Simulation summary

* NaCl-type MgSe: DFT-r2SCAN unit cell volume 163.4 Å³, number of atoms in the cell 8, volume per atom 20.42 Å³
* monoclinic ZnGa2TiO6 [C2, #5]: DFT-r2SCAN unit cell volume (160 atoms) 1731 Å³, volume per atom 10.82 Å³
* monoclinic EuNi3N3 [C2/c, #15]: r2SCAN+rVV10 volume of the conventional unit cell (Z = 4) 319.8 Å³, volume per atom 11.42 Å³
* low-temperature Na2Ti3Cl8: r2SCAN+rVV10 unit cell volume (hexagonal axes, 39 atoms) 849.4 Å³
* Zr2VCN [C2]: r2SCAN+SOC unit cell volume 264.4 Å³, number of atoms in the cell 20, volume per atom 13.22 Å³
* monoclinic K2ScSbTe2S2 [P2/m, #10]: optB86b-vdW conventional cell volume 235.4 Å³, number of atoms in the cell 8
* tetragonal Ca2BeN2 [I4/mmm, #139]: DFT-PBEsol unit cell volume (Z = 2) 141.7 Å³
* tetragonal Ba3Ga2Al6 [I4/mmm, #139]: DFT-PBE cell volume (Z = 2) 576.8 Å³
* monoclinic Y4SeS3Te2 [C2, #5]: DFT-HSE06 volume of the conventional unit cell 613.2 Å³, number of formula units Z 2, volume per atom 30.66 Å³
* kesterite Cu2ZnSnSe4 [I-4, #82]: PET-OMAD-S+D3(BJ) (machine-learned potential) unit-cell volume (Z = 2) 349.7 Å³
* Bi2AlFeO6 [R3]: DFT-PBEsol (remark: not the ground state) unit-cell volume (hexagonal axes, 30 atoms) 351.8 Å³, volume per atom 11.73 Å³
* monoclinic Pb2NbO2(SeO3)2Cl [P2_1, #4]: MS2 volume of the unit cell (Z = 2) 467.3 Å³
* HfMoS2Te2 [P-6m2]: r2SCAN+rVV10 unit cell volume 142.8 Å³, number of atoms in the cell 6
* trigonal SnGeSi4 [P3m1, #156]: DFT-r2SCAN cell volume (6 atoms) 136.8 Å³, volume per atom 22.80 Å³
* rhombohedral Rb2FeTe3O12 [R-3m, #166]: DFT-r2SCAN cell volume V (hexagonal axes) 766.3 Å³, number of formula units Z 3, volume per atom 14.19 Å³
* monoclinic PbSn4Te5 [C2/m, #12]: DFT (LDA) unit cell volume 616.6 Å³, number of atoms in the cell 20
* orthorhombic VCr3Fe10 [Amm2, #38]: MACE-MPA-0 (machine-learned potential) unit cell volume 333.4 Å³, number of atoms in the cell 28
* rhombohedral Sb2Te3 [R-3m, #166]: DFT (LDA) volume of the conventional unit cell (hexagonal axes, 15 atoms) 470.3 Å³
* tetragonal IrPt [P4/nmm, #129]: DFT-r2SCAN volume of the conventional unit cell (Z = 2) 59.08 Å³
* tetragonal AlPt [P4/mmm, #123]: r2SCAN+rVV10 unit cell volume (Z = 1) 28.66 Å³, volume per atom 14.33 Å³
* orthorhombic Sc2AlSi2 [Immm, #71]: MACE-MPA-0 (machine-learned potential) unit-cell volume 175.4 Å³, number of formula units Z 2
* tetragonal AgPt [P4/mmm, #123]: vdW-DF-cx volume of the conventional unit cell 31.94 Å³, number of formula units Z 1
* tetragonal Hf2NbGe [P4/mmm, #123]: DFT-PBEsol unit cell volume (4 atoms) 73.77 Å³, volume per atom 18.44 Å³
* YInN2 [P4/mmm]: DFT-PBEsol unit cell volume 53.98 Å³, number of atoms in the cell 4